orthorhombic RuDyB2 [No. 62] by DFT (PBE) -> unit cell volume (16 atoms) 199.7 Å³
monoclinic Mg(ClO3)2·6H2O [No. 14] by r²SCAN+rVV10 -> cell volume (Z = 2) 536.8 Å³
hexagonal LiScO2 [No. 194] by rigid-ion Morse (force field) -> volume of the unit cell (Z = 2) 102.9 Å³
orthorhombic MnSe [No. 36] by DFT (PBEsol) -> unit cell volume (Z = 4) 184.6 Å³, volume per atom 23.08 Å³
monoclinic Zr2HfNp3N6 [No. 12] by r2SCAN meta-GGA -> volume of the conventional unit cell (Z = 2) 320.9 Å³, volume per atom 13.37 Å³
spinel MgIn2O4 [Fd-3m] by DFT-LDA -> unit cell volume 709.4 Å³, number of atoms in the cell 56
Ba3Sn2O7 [Cmmm] by HSE06 hybrid DFT -> unit cell volume (Z = 2) 385.6 Å³
Pd2Ni4AgAuSn4 [Immm] by MACE-MPA-0 (machine-learned potential) -> cell volume 440.3 Å³, number of atoms in the cell 24
cubic Au4KCs3 [No. 229] by DFT (PBEsol) -> unit cell volume 555.4 Å³, number of formula units Z 2, volume per atom 34.71 Å³
I2Cl [P1] by HSE06+D3(BJ) -> unit cell volume (Z = 2) 226.4 Å³, volume per atom 37.73 Å³
trigonal ZnAu2LaSi2 [No. 164] by r2SCAN meta-GGA -> cell volume V 115.4 Å³, number of atoms in the cell 6, volume per atom 19.23 Å³
tetragonal SnNiFe2 [No. 123] by r2SCAN meta-GGA -> unit cell volume (4 atoms) 54.50 Å³
monoclinic Pb3CdSSeTe2 [No. 8] by r2SCAN meta-GGA -> conventional cell volume 509.1 Å³, number of atoms in the cell 16, volume per atom 31.82 Å³
CaNi2Si2 [I4/mmm] by MACE-MPA-0 (machine-learned potential) -> cell volume V 155.0 Å³, number of atoms in the cell 10
Cs2KHfOF5 [I4mm] by SevenNet-l3i5+D3(BJ) (machine-learned potential) -> cell volume V (Z = 2) 405.2 Å³
ZrSiC2 [P3m1] by DFT (PBE) -> conventional cell volume (Z = 2) 107.7 Å³
trigonal PbCsO6I [No. 149] by r2SCAN meta-GGA -> unit cell volume (Z = 1) 174.8 Å³
orthorhombic In3VNb2Hf6 [No. 65] by r2SCAN meta-GGA (remark: doubtful) -> conventional cell volume 495.4 Å³, number of atoms in the cell 24, volume per atom 20.64 Å³
tetragonal TaAg2NaTe4 [No. 121] by r²SCAN+rVV10 -> unit-cell volume (Z = 2) 484.2 Å³
PbCdSe2 [Cm] by rev-vdW-DF2 -> cell volume V (8 atoms) 219.8 Å³
cubic SnAuSb [No. 216] by DFT (PBEsol) -> unit cell volume (12 atoms) 304.2 Å³, volume per atom 25.35 Å³
monoclinic PbSrS2O6 [No. 6] by DFT (PBE) -> unit-cell volume 150.9 Å³, number of formula units Z 1
tetragonal Ca4SbTe2Cl [No. 139] by DFT (PBEsol) -> unit cell volume 479.5 Å³, number of formula units Z 2
Ag2Al2Se3Te [C2] by DFT (PBE) -> cell volume V 427.9 Å³, number of formula units Z 2